Computed values

r2SCAN meta-GGA run on CoRu3 in #187, isolated Ge impurity (remark: it replaces Co) finished: enthalpy of dissolution per solute atom at saturation = 0.01 eV, relaxation volume ΔV_rel = 3.8 Å³ per solute atom
r2SCAN meta-GGA run on BaMg2Ge2 in #139, isolated Rh impurity (remark: it replaces Ge) finished: enthalpy of dissolution per solute atom at saturation = 0.54 eV, relaxation volume ΔV_rel = -7.4 Å³ per solute atom
r2SCAN meta-GGA run on TiTaN2 in #123, isolated P impurity (remark: it replaces N) finished: enthalpy of dissolution per solute atom at saturation = 2.92 eV, relaxation volume ΔV_rel = 10.7 Å³ per solute atom
r2SCAN meta-GGA run on TaW in Pm-3m, dilute Mn solute (remark: it replaces W) finished: enthalpy of dissolution per solute atom at saturation = 0.40 eV, relaxation volume ΔV_rel = -2.0 Å³ per solute atom, magnetic moment m of the solute = 2.9 μ_B
r2SCAN meta-GGA run on CeZn3 in Pnma, dilute As solute (remark: it replaces Zn) finished: enthalpy of dissolution per solute atom at saturation = 1.16 eV, relaxation volume ΔV_rel = 6.2 Å³ per solute atom
r2SCAN meta-GGA run on Cu3Al in #59, isolated Mn impurity (remark: it replaces Al) finished: enthalpy of dissolution per solute atom at saturation = 0.27 eV, relaxation volume ΔV_rel = 1.0 Å³ per solute atom, magnetic moment m of the solute = 3.9 μ_B
r2SCAN+rVV10 run on Eu3InO in Pm-3m, dilute Se solute (remark: it replaces In) finished: enthalpy of dissolution per solute atom at saturation = 0.79 eV, relaxation volume ΔV_rel = -8.6 Å³ per solute atom
r2SCAN meta-GGA run on L12 ScAl3 in #221, isolated Ca impurity (remark: it replaces Sc) finished: enthalpy of dissolution per solute atom at saturation = 0.59 eV, relaxation volume ΔV_rel = 8.4 Å³ per solute atom